First-principles data

| Crystal | Space group | Method | Remark | Unit cell volume (Z = 4) [Å³] |
|---|---|---|---|---|
| C1 P2 Ta3 | No. 38 | MACE-MPA-0 (machine-learned potential) | doubtful: it relaxed to a cell whose proportions differ from the given one's by over 8% | 355.7 |